Computed values

rev-vdW-DF2 gives BaCa₃Ag₄Sn₄ [No. 5] (remark: doubtful: it includes the strain energy of another functional's geometry) an energy of formation of -0.5 eV/atom.
HSEsol gives Ta₄AlC₃ MAX phase an energy of formation of -0.7 eV/atom.
r2SCAN+U+rVV10 gives CsTiCl3 [C2/m] an energy of formation of -2.1 eV/atom. Experiment gives CsTiCl3 (P63/mmc) a formation enthalpy of -245.7 kcal/mol.
rVV10 gives TiMo₃S₆Te₂ [No. 156] an energy of formation of -0.8 eV/atom.